Computed values

yttrium orthoaluminate [Ia-3, No. 206] by r2SCAN meta-GGA → ΔHf -3.60 eV per atom; vs experimental value: YAlO3 (perovskite, Pnma): formation enthalpy = -1813.4 kJ/mol (298 K)
Au2HgS3SnTe [Cm, No. 8] by DFT-LDA (remark: doubtful: it includes the strain energy of another functional's geometry) → ΔHf -0.10 eV per atom
PtRhRuW [Pmmm, No. 47] by r2SCAN meta-GGA → ΔHf -0.19 eV per atom
As3Ga2In4Sb3 [P3m1, No. 156] by vdW-DF3-opt2 → ΔHf -0.11 eV per atom